First-principles data

GaAl4P5 in I-4 was studied in AM05 (remark: doubtful: it includes the strain energy of another functional's geometry), where its ΔEf equals -0.50 eV/atom.
Within r²SCAN with HSE06 band edges, Cl on O's site in Hf3O3N2 in Cm (site 2a at 0.81 0 0.32) is found to have a (+/0) CTL above the VBM of 3.54 eV, a (+/0) CTL below the CBM of 0.89 eV, a (0/-) CTL above the VBM of 3.75 eV and a (0/-) CTL below the CBM of 0.67 eV.
Within r²SCAN+rVV10, C14H14O2S in Pc, #7 is found to have a mh* (18° from a*) of 4.0 m₀, a hole effective mass at 18° from the c axis of 5.7 m₀ and a hole eff. mass (b direction) of 6.3 m₀.
Within Boltzmann equation in r²SCAN, TlCuZrS3 in Cmcm (temperature: 300) is found to have a mean κ_lat at T = 300 K obtained by solving the phonon Boltzmann equation with r2SCAN force constants of 1.67 W m⁻¹ K⁻¹, a r2SCAN BTE phonon thermal conductivity κph in the direction of poorest heat conduction at 300 K of 0.47 W m⁻¹ K⁻¹, a highest-to-lowest directional ratio of lattice thermal conductivity κl at 300 K obtained by solving the BTE with r2SCAN force constants of 5.47, a ⟨Γ/ω⟩ (phonon BTE, r2SCAN, 300 K) of 5.10 % and a ratio of coherence conductivity κc to total lattice thermal conductivity κL at 300 K (BTE with the r2SCAN functional) of 11.00 %.
Rb3AlO3 (rubidium aluminum oxide) in C2/m, #12 was studied in DFT (r2SCAN), where its incompressibility equals 42 GPa.
Pr5Ge3C in P6_3/mcm, #193 was studied in DFT (r2SCAN), where its ratio of absorption cross-section to particle volume for a small sphere suspended in water at wavelengths of 400 to 700 nm equals 15 μm²/μm³ and its ratio of absorption cross-section to particle volume for a small sphere suspended in water at wavelengths of 700 to 1350 nm equals 6.4 μm²/μm³.
NbSe7F48 in R-3, #148 was studied in HSE06+D3, where its volume equals 14.9 Å³/atom.
Within DFT (r2SCAN), the (110) surface of LiMg2Ni intermetallic in Fm-3m, #225 (spin-paired calculation) is found to have a surface energy per unit area of 1.04 J m⁻².
Within r²SCAN+rVV10, C6H8O4Zn in P2/c, #13 is found to have a ΔE_hull of 94 meV per atom, a cohesive energy of 4.73 eV/atom and a density of 2.03 g/cc.
Within hybrid DFT (HSE06), the (11-20) surface of NiAgCu2 intermetallic in R3m, #160 (thickness t = 7.9 Å) is found to have an electronic density of states near the Fermi level (within about 0.2 eV) of 0.280 states/eV per atom, a spin polarization near EF of -7.71 % and a maximum local spin moment of 1.027 μ_B.
Within the study of a defect (r²SCAN, against HSE06's band edges), F_i in hexagonal La2O3 in P-3m1, #164 is found to have a defect formation enthalpy at mid-gap EF under the growth conditions most favourable to the defect of 0.32 eV and an interstitial formation energy at mid-gap (elemental reference) of -3.50 eV.
Mn2AsO6 in P4_2/mnm, #136 was studied in r²SCAN+U, where its reflectance dip wavelength equals 600 nm and its reflectance at the local minimum of the reflection spectrum equals 14 %.